First-principles data

r²SCAN gives Ba3MgGe2 (#72) (for T = 600 K) a κph of 0.62 W/m-K, an isotope-pure lattice thermal conductivity (LTC) of 0.62 W/m-K, a κL at 100 nm grain size of 0.51 W/m-K, a thermal diffusivity of the lattice of 0.53 mm²/s, an isochoric volumetric heat capacity of 1.17 MJ/(m³ K) and a Cv-weighted anharmonic phonon linewidth as % of frequency of 6.5.

r²SCAN gives SrVO3Cl (#62) (for T = 300 K) a κph of 2.4 W/m-K, an isotope-pure lattice thermal conductivity (LTC) of 2.4 W/m-K, a κL at 100 nm grain size of 2.2 W/m-K, a thermal diffusivity of the lattice of 1.1 mm²/s, an isochoric volumetric heat capacity of 2.12 MJ/(m³ K) and a Cv-weighted anharmonic phonon linewidth as % of frequency of 3.3.